Q: What does Boltzmann equation in r2SCAN give for SnMoO4 in P213 (temperature: 300)?
A: The r2SCAN average phonon linewidth-to-frequency ratio at 300 K is 10.6 %.